DFT results

With RPBE, we obtain for Sn$_2$SbTe [#160] (remark: on (0001)) a potential of zero charge (RPBE) of 0.00 V and a C$_{dl}$ (RPBE) of 16.1 μF/cm².